First-principles data

## PtPd$_2$Fe$_3$ (No. 65)
r²SCAN+SOC results
magnetization due to electron spin: 1.49 T

## CaLa2NbO6 (R-3)
r²SCAN+SOC results
magnetization due to electron spin: 0.08 T

## Mn (No. 194)
r²SCAN+SOC results
magnetization due to electron spin: 0.40 T

## Fe4Ni15Cu (P4/mmm)
r²SCAN+SOC results
magnetization due to electron spin: 1.23 T

## VKRb$_2$F$_6$ (No. 12)
r²SCAN+SOC results
magnetization due to electron spin: 0.13 T

## Ni$_9$TiSc$_2$ (No. 123)
r²SCAN+SOC results
magnetization due to electron spin: 0.08 T

## C$_6$H$_{16}$Br$_6$N$_4$O$_4$Re (No. 2)
r²SCAN+SOC results
magnetization due to electron spin: 0.07 T

## Co3Ni8 (C2/m)
r²SCAN+SOC results
magnetization due to electron spin: 1.14 T

## Ni4AuGa (C2/m)
r²SCAN+SOC results
magnetization due to electron spin: 0.25 T

## CoFe$_7$ (No. 10)
r²SCAN+SOC results
magnetization due to electron spin: 2.54 T

## Rh$_3$Ni$_3$Sc$_2$ (No. 47)
r²SCAN+SOC results
magnetization due to electron spin: 0.26 T

## Cr$_2$MnTe$_6$ (No. 12)
r²SCAN+SOC results
magnetization due to electron spin: 0.40 T

## Ir$_2$RhFe (No. 139)
r²SCAN+SOC results
magnetization due to electron spin: 0.73 T

## CoHf$_4$ (No. 87)
r²SCAN+SOC results
magnetization due to electron spin: 0.17 T

## Fe7GaN2 (Fm-3m)
r²SCAN+SOC results
magnetization due to electron spin: 1.86 T

## TaCrPt2 (P4/mmm)
r²SCAN+SOC results
magnetization due to electron spin: 0.45 T

## Sc2CoNi (P4/mmm)
r²SCAN+SOC results
magnetization due to electron spin: 0.15 T

## SnPt$_6$Cr (No. 123)
r²SCAN+SOC results
magnetization due to electron spin: 0.31 T

## Ag$_2$Pd$_8$Rh (No. 12)
r²SCAN+SOC results
magnetization due to electron spin: 0.27 T

## Ni$_7$Fe$_5$ (No. 12)
r²SCAN+SOC results
magnetization due to electron spin: 1.70 T

## NbMnCo2 (P4/mmm)
r²SCAN+SOC results
magnetization due to electron spin: 1.29 T

## FeMn$_3$O$_8$ (No. 186)
r²SCAN+SOC results
magnetization due to electron spin: 0.38 T

## Co2Ni (I41/amd)
r²SCAN+SOC results
magnetization due to electron spin: 1.60 T

## CrMo$_3$ (No. 225)
r²SCAN+SOC results
magnetization due to electron spin: 0.07 T